First-principles data

When ThCuTlSe3 (Cmcm) is calculated with DFT-HSE06, the computed least direct gap is 2.42 eV.